Computed values

CaMg5N2Bi2 (I4/mmm) by MVS => electron band mass 0.18 m₀
Sc8As3Se4 (C2/m) by r2SCAN => volume 21.2 A^3/atom